r²SCAN+rVV10 predicts that TlPbPS4 (#62) has a 6s orbital population per Tl atom (occupied states) of 1.9, a band center ε_6s − E_VBM of occupied Tl states of -3.68 eV, a 6p orbital population per Tl atom (occupied states) of 0.9, a 6s orbital population per Pb atom (occupied states) of 2.0, a band center ε_6s − E_VBM of occupied Pb states of -6.55 eV and a 6p orbital population per Pb atom (occupied states) of 1.4. r²SCAN+rVV10 gives Tl3LaSm2S6 (#12) a 6s orbital population per Tl atom (occupied states) of 1.9, a band center ε_6s − E_VBM of occupied Tl states of -4.41 eV, a 6p orbital population per Tl atom (occupied states) of 0.9, a 5d orbital population per La atom (occupied states) of 1.7, a 4f orbital population per La atom (occupied states) of 0.2 and a band center ε_4f − E_VBM of occupied La states of -1.78 eV. DFT (r2SCAN) predicts that AgPd2AuO4 (#10) has a 2p orbital population per O atom (occupied states) of 4.9 and a centroid of the occupied O 2p PDOS (E_F = 0) of -4.79 eV. DFT (r2SCAN) predicts that Ca4YPd5 (#123) has a 4d orbital population per Y atom (occupied states) of 2.1, a centroid of the occupied Y 4d PDOS (E_F = 0) of -2.55 eV, a 4d orbital population per Pd atom (occupied states) of 9.6 and a centroid of the occupied Pd 4d PDOS (E_F = 0) of -2.86 eV.